First-principles data

Cu2Nd2O5 (space group No. 55) by r2SCAN -> Cv (T = 50 K) 34.2 J/(mol K), Cv (T = 100 K) 90.0 J/(mol K), Cv (T = 200 K) 156.6 J/(mol K), Cv (T = 298 K) 186.3 J/(mol K), Cv (T = 600 K) 213.3 J/(mol K), Cv (T = 1000 K) 220.5 J/(mol K)
BaCuP (space group No. 187) by r2SCAN -> lattice vibrational entropy at 50 K 13.5 J/(mol K), lattice vibrational entropy at 100 K 41.1 J/(mol K), lattice vibrational entropy at 200 K 83.1 J/(mol K), lattice vibrational entropy at 298 K 111.0 J/(mol K), lattice vibrational entropy at 600 K 161.7 J/(mol K), lattice vibrational entropy at 1000 K 199.8 J/(mol K)
cobalt(III) sulfide (Co2S3) (space group No. 148) by r2SCAN -> energy above the ground-state hull 55 meV atom⁻¹, cohesive energy E_c 4.12 eV atom⁻¹, total DOS at the Fermi energy 0.38 per eV per atom, bare linear specific-heat coefficient γ_b 4.50 mJ/(mol K²), mass density 4.79 g/cc [experimental value: Co2S3 (cubic): density 4.8 g/cm³ (298 K)]
Ti3Cu2Zn3 (space group Immm) by r2SCAN -> energy above the ground-state hull 34 meV atom⁻¹, cohesive energy E_c 3.47 eV atom⁻¹, total DOS at the Fermi energy 0.55 per eV per atom, bare linear specific-heat coefficient γ_b 10.40 mJ/(mol K²), mass density 6.77 g/cc
Ag2AuLa2 (space group No. 38) by r2SCAN -> energy above the ground-state hull 65 meV atom⁻¹, cohesive energy E_c 3.88 eV atom⁻¹, total DOS at the Fermi energy 0.68 per eV per atom, bare linear specific-heat coefficient γ_b 8.00 mJ/(mol K²), mass density 8.84 g/cc, formation energy per atom including spin-orbit coupling -0.484 eV atom⁻¹
CrVO4-type thallium(III) phosphate (TlPO4) by r2SCAN -> lowest optical phonon frequency at Γ (imaginary shown as negative) 41.75 1/cm, mean coefficient of linear thermal expansion at T = 300 K 5.327 10⁻⁶/K, macroscopic Grüneisen parameter at 300 K 0.517, C_p at 300 K 103.08 J/(mol K), entropy at 298.15 K 119.94 J/(mol K)
CuAu-type NiPt by PBEsol+DMFT -> electronic specific-heat coefficient γ 13.594 mJ/(mol K²) [experimental value: Pt0.5Ni0.5 (alloy, disordered fcc, Fm-3m): Sommerfeld coefficient 12.81 mJ/(mol K²) (polycrystal, disordered, low-temperature specific heat)]
IrNiPtTa (space group No. 119) by r2SCAN -> energy above the ground-state hull 57 meV atom⁻¹, cohesive energy E_c 6.96 eV atom⁻¹, total DOS at the Fermi energy 0.64 per eV per atom, bare linear specific-heat coefficient γ_b 6.08 mJ/(mol K²), mass density 18.17 g/cc, formation energy per atom including spin-orbit coupling -0.607 eV atom⁻¹